- TiO2-terminated SrTiO3 (001) with a Pt (001) overlayer: r²SCAN+rVV10 film–substrate separation 2.10 Å
- CuPd14Ta in P4/mmm, No. 123: r²SCAN resistivity–mean free path product along the worst axis 13.9 ×10⁻¹⁶ Ω m²
- MnZrAs2O8 in I-4m2, No. 119: r²SCAN + spin-orbit coupling anisotropy constant K 0.028 MJ/m³, magnetocrystalline anisotropy energy 0.025 meV per magnetic atom
- CrEuTeO6 in P-31c, No. 163: r²SCAN energy above the ground-state hull 0.0 meV atom⁻¹, cohesive energy (E_coh) 4.94 eV atom⁻¹, mass density 6.16 g/cm^3, E_form (SOC) -2.164 eV atom⁻¹